Simulation summary

[DFT (r2SCAN)] YNiC (P42/mmc): resistivity at 300 K of a square wire 8 nm wide in r2SCAN = 12.5 μΩ cm